| formula | space group | theory | result |
|---|---|---|---|
| SrMgHfZrO6 | Pmm2, No. 25 | SevenNet-0+D3(BJ) (machine-learned potential) | unit-cell volume (10 atoms) 143.6 Å³; volume per atom 14.36 Å³ |
| rhombohedral NaSbSe<sub>2</sub> | R-3m, #166 | rSCAN | unit-cell volume (hexagonal axes) 309.8 Å³; number of atoms in the cell 12; volume per atom 25.82 Å³ |
| orthorhombic InGaSe<sub>2</sub> | I222, #23 | PET-OMAD-S (machine-learned potential) | unit-cell volume (16 atoms) 390.4 Å³ |
| Zr2SSeTe2 | P3m1 | PBE+D3(BJ) | unit-cell volume 155.6 Å³; number of formula units Z 1 |
| tetragonal Sc<sub>3</sub>PtMn<sub>2</sub> | P4/mmm, #123 | DFT-r2SCAN | unit-cell volume (6 atoms) 112.0 Å³ |
| BaAu2Ni | R-3m | r2SCAN+rVV10+SOC | unit-cell volume (hexagonal axes) 282.0 Å³; number of atoms in the cell 12 |
| zinc-blende ZnSe | - | DFT-r2SCAN | unit-cell volume 182.1 Å³; number of atoms in the cell 8; volume per atom 22.76 Å³ |
| trigonal W<sub>2</sub>VSi<sub>2</sub>C<sub>5</sub> | P3m1, #156 | DFT-HSE06 | unit-cell volume (Z = 1) 114.2 Å³ |
| tetragonal MgZn<sub>3</sub>O<sub>4</sub> | I4/mmm, #139 | MACE-MPA-0 (machine-learned potential) | unit-cell volume 161.0 Å³; number of formula units Z 2; volume per atom 10.06 Å³ |
| trigonal KAgZrF<sub>6</sub> | P312, #149 | DFT (LDA) | unit-cell volume 151.8 Å³; number of atoms in the cell 9 |
| YNbO4 | P-4m2 | PET-OMat-S (machine-learned potential) | unit-cell volume (6 atoms) 70.99 Å³; volume per atom 11.83 Å³ |
| tetragonal Sr<sub>2</sub>TiPbO<sub>6</sub> | P4/mmm, #123 | MACE-MPA-0 (machine-learned potential) | unit-cell volume 140.0 Å³; number of atoms in the cell 10 |
| tetragonal Na<sub>2</sub>PbSiO<sub>5</sub> | P4/nmm, #129 | DFT-r2SCAN | unit-cell volume 233.1 Å³; number of atoms in the cell 18 |
| tetragonal SrCdCr<sub>2</sub>O<sub>8</sub> | I-4m2, #119 | SCAN+rVV10 | unit-cell volume 338.2 Å³; number of formula units Z 2 |
| monoclinic zinc tungsten oxide (ZnWO<sub>4</sub>) | P2/c, #13 | DFT (LDA) | unit-cell volume 126.9 Å³; number of atoms in the cell 12; volume per atom 10.57 Å³ |
| monoclinic NaRaPS<sub>4</sub> | P2<sub>1</sub>/m, #11 | r2SCAN+rVV10 | unit-cell volume 388.8 Å³; number of formula units Z 2 |
| trigonal Ti<sub>2</sub>SiO<sub>6</sub> | P-31m, #162 | rigid-ion Morse (force field) | unit-cell volume (9 atoms) 86.70 Å³ |
| orthorhombic Ru<sub>4</sub>Co<sub>4</sub>Ni<sub>3</sub>Rh | Fmm2, #42 | MACE-MPA-0 (machine-learned potential) | unit-cell volume (Z = 4) 597.4 Å³; volume per atom 12.45 Å³ |
| orthorhombic Rb<sub>2</sub>HfI<sub>3</sub>Cl<sub>3</sub> | Fmm2, #42 | SevenNet-0 (machine-learned potential) | unit-cell volume (Z = 4) 1438 Å³ |
| orthorhombic PtPdSn<sub>8</sub> | C222, #21 | PET-OMat-S (machine-learned potential) | unit-cell volume (20 atoms) 497.7 Å³ |
| trigonal CdZnS<sub>2</sub> | P3m1, #156 | DFT-PBE | unit-cell volume 91.85 Å³; number of formula units Z 1 |
| Bi2GaS4Cl | C2/m | r2SCAN+rVV10 | unit-cell volume (16 atoms) 361.0 Å³; volume per atom 22.56 Å³ |
| tetragonal Ti<sub>3</sub>RuCN<sub>3</sub> | P4mm, #99 | DFT-HSE06 | unit-cell volume 76.75 Å³; number of formula units Z 1 |
| orthorhombic InGaNSb | Pmm2, #25 | DFT-PBE | unit-cell volume 87.16 Å³; number of formula units Z 1 |
| Ba6Au3Sb2As | Immm | PBE0-1/3 | unit-cell volume 818.4 Å³; number of atoms in the cell 24 |
| monoclinic BiSbSe<sub>2</sub>Te | P2/m, #10 | PET-OMat-S+D3(BJ) (machine-learned potential) | unit-cell volume 290.8 Å³; number of atoms in the cell 10 |
| monoclinic Pb<sub>7</sub>O<sub>4</sub>(BO<sub>3</sub>)Br<sub>3</sub> | C2/c, #15 | vdW-DF-cx | unit-cell volume 3027 Å³; number of atoms in the cell 144; volume per atom 21.02 Å³ |
| rhombohedral Ga<sub>3</sub>Al<sub>2</sub>AsSb<sub>4</sub> | R3m, #160 | DFT-HSE06 | unit-cell volume (hexagonal axes) 837.7 Å³; number of formula units Z 3 |
| Nb2Ag | Fmmm | DFT-HSE06 | unit-cell volume (12 atoms) 211.4 Å³; volume per atom 17.62 Å³ |
| monoclinic NbW<sub>3</sub>Al<sub>4</sub> | Pm, #6 | MACE-MPA-0 (machine-learned potential) | unit-cell volume (8 atoms) 123.8 Å³ |
| tetragonal cadmium diarsenide (CdAs<sub>2</sub>) | P4<sub>1</sub>2<sub>1</sub>2, #92 | DFT-HSE06 | unit-cell volume (Z = 8) 662.2 Å³ |
| Ta2NiRh3 | C2 | optPBE-vdW | unit-cell volume 180.6 Å³; number of formula units Z 2 |